Formula	Space group	System	Method	Result	observed
orthorhombic In2NiGd	No. 63	-	DFT (r2SCAN)	modulus of elasticity in shear 40.7 GPa; Young's modulus 106 GPa; Poisson's coefficient ν 0.30; crystallographic density Dx 8.86 g/cm³; hydrostatic bulk modulus 85.1 GPa; universal elastic anisotropy index 0.86	-
orthorhombic GaAu8Sc2	No. 71	-	DFT (r2SCAN)	mean atoms-in-molecules (AIM) basin volume for Sc 10.2 Å^3; mean atoms-in-molecules (AIM) basin volume for Au 20.9 Å^3; mean atoms-in-molecules (AIM) basin volume for Ga 11.9 Å^3	-
CdBr2	Pnnm	-	hybrid DFT (HSE06)	calculated VBM–CBM gap 3.11 eV	CdBr2 (R-3m): band gap 4.5 eV
monoclinic ordered In0.6Ga0.2Al0.2As	No. 8	with the lattice vectors of In3GaAlP5	PBE0	calculated minimum vertical band gap 2.211 eV	-